First-principles data

formula; symmetry; case; functional; result
F6 Hg3 Ru1; P-31m; 99Ru Mössbauer spectrum; r2SCAN meta-GGA; isomer shift against Ru metal (Ru) 0.00 mm/s
B4 Ca2 Rh3 Ru2; Fmmm; 99Ru Mössbauer spectrum; r2SCAN meta-GGA; "isomer shift against Ru metal (Ru) -0.03 mm/s; quadrupole coupling (Ru) 1.02 mm/s; field gradient Vzz (Ru) 13.2 ×10²¹ V/m²; field gradient's asymmetry (Ru) 0.44"